Computed values

compound	symmetry	functional	electronic contribution to the dielectric constant from r2SCAN
Cs4NiPdSbP3	Imm2	r²SCAN	7.10
α-MgH2	P42/mnm	r²SCAN	3.63
cristobalite-type boron arsenate	-	r²SCAN	2.85
Mg3In2S6	R3, rhombohedral	r²SCAN	4.44
Ag3BiSe4	P21/c	r²SCAN	15.06
CuZn2GaTe4	I-4	r²SCAN	9.47
MgAl2GeN4	I-42m	r²SCAN	4.48
chalcopyrite-ordered Ga2SbAs	-	r²SCAN	13.50
Ca3SnTe4	R-3m, rhombohedral	r²SCAN	8.11